{"formula": "La6Sn3N2", "sg": "I4/mmm", "xc": "r2SCAN meta-GGA", "bulk modulus [GPa]": 56}
{"formula": "gupeiite (triiron silicide)", "xc": "HSE06 hybrid DFT", "bulk modulus [GPa]": 127}
{"formula": "CrOsO₄", "sg": "I4₁md", "xc": "r2SCAN+U", "bulk modulus [GPa]": 236}
{"formula": "TiCoGa₅", "sg": "P4/mmm", "xc": "r2SCAN+rVV10", "bulk modulus [GPa]": 126}
{"formula": "SrLaMnSbO₆", "sg": "Pc", "xc": "r2SCAN+U", "bulk modulus [GPa]": 143}
{"formula": "Zr₂VAl₃", "sg": "Cmcm", "xc": "r2SCAN meta-GGA", "bulk modulus [GPa]": 120}
{"formula": "YPt₃P", "sg": "I4mm", "xc": "r2SCAN meta-GGA", "bulk modulus [GPa]": 184}
{"formula": "Ti₄PdCu", "sg": "P4/mmm", "xc": "r2SCAN meta-GGA", "bulk modulus [GPa]": 143}
{"formula": "Nb5VCr2", "sg": "C2", "xc": "r2SCAN meta-GGA", "bulk modulus [GPa]": 189}
{"formula": "NbVO5", "sg": "P4/nmm", "xc": "r2SCAN meta-GGA", "bulk modulus [GPa]": 94}
{"formula": "ordered Hg₀.₇₅Zn₀.₂₅Se₀.₇₅Te₀.₂₅", "sg": "R3m", "xc": "optPBE-vdW", "bulk modulus [GPa]": 40}
{"formula": "Ba₂La₄CuPtO₁₀", "sg": "Cmmm", "xc": "r2SCAN meta-GGA", "bulk modulus [GPa]": 124}
{"formula": "BeAlSiO₄(OH)", "sg": "P2₁/c", "xc": "revPBE", "bulk modulus [GPa]": 137, "measured": "bulk modulus 159 GPa (euclase, single crystal, isothermal, pressure derivative assumed 4, static compression)"}
{"formula": "Cu₂CdSnTe₃Se", "sg": "Cm", "xc": "r2SCAN+rVV10", "bulk modulus [GPa]": 54}
{"formula": "Ho₃Ni₆Al₂", "sg": "Im-3m", "xc": "r2SCAN meta-GGA", "bulk modulus [GPa]": 113}
{"formula": "AuInSnS₃", "sg": "Cmcm", "xc": "r2SCAN meta-GGA", "bulk modulus [GPa]": 49}
{"formula": "NbAuGaAl", "sg": "Pmmm", "xc": "r2SCAN meta-GGA", "bulk modulus [GPa]": 155}
{"formula": "CrRu₃", "sg": "Pmmn", "xc": "MACE-MPA-0 (machine-learned potential)", "bulk modulus [GPa]": 298}
{"formula": "Cu3GaAl2Se6", "sg": "C2", "xc": "r2SCAN meta-GGA", "bulk modulus [GPa]": 71}
{"formula": "Fe₅Nb(PO₄)₆", "sg": "P1", "xc": "r2SCAN+U", "bulk modulus [GPa]": 136}
{"formula": "Sr₇Cu₈MgO₁₆", "sg": "C2/m", "xc": "r2SCAN+U", "bulk modulus [GPa]": 122}
{"formula": "NiAuBi₃", "sg": "P2₁/m", "xc": "DFT (PBEsol)", "bulk modulus [GPa]": 61}
{"formula": "Ba₃BiO", "sg": "Pm-3m", "xc": "DFT (PBEsol)", "bulk modulus [GPa]": 42}
{"formula": "CdSeO3", "sg": "Pnma", "xc": "r2SCAN meta-GGA", "bulk modulus [GPa]": 84}
{"formula": "Fe₃Rh₄Ge", "sg": "P4/mmm", "xc": "r2SCAN meta-GGA", "bulk modulus [GPa]": 219}
{"formula": "MgTiNi₂Sb₂", "sg": "I-42d", "xc": "r2SCAN meta-GGA", "bulk modulus [GPa]": 116}
{"formula": "Nd3Tl", "sg": "Pm-3m", "xc": "r2SCAN meta-GGA", "bulk modulus [GPa]": 41}
{"formula": "Ba₇Fe₆S₁₄", "sg": "C2/c", "xc": "r2SCAN+rVV10", "bulk modulus [GPa]": 44}
{"formula": "La4Te3S4", "sg": "C2/m", "xc": "r2SCAN+rVV10", "bulk modulus [GPa]": 49}
{"formula": "CoIn₃", "sg": "P4₂/mnm", "xc": "r2SCAN meta-GGA", "bulk modulus [GPa]": 83}
{"formula": "Y₂MgMnO₆", "sg": "P2₁/c", "xc": "r2SCAN+U", "bulk modulus [GPa]": 181}
{"formula": "ordered In₀.₇₅Ga₀.₂₅Te₀.₂₅Se₀.₅S₀.₂₅", "sg": "Pm", "xc": "rev-vdW-DF2", "bulk modulus [GPa]": 25}